First-principles data

r2SCAN gives SrZnInSi₂ (Imm2) a unit-cell volume (10 atoms) of 215.7 Å³ and a volume per atom of 21.57 Å³. r2SCAN predicts that Pd2Pt5Al (I4/mmm) has a volume of the unit cell of 238.4 Å³ and a number of atoms in the cell of 16. PBEsol gives NbCu₃ (Pm-3m) a cell volume V (4 atoms) of 53.65 Å³ and a volume per atom of 13.41 Å³. r2SCAN predicts that Ag₂HgGeTe₂S₂ (C2) has a unit cell volume (Z = 2) of 433.7 Å³.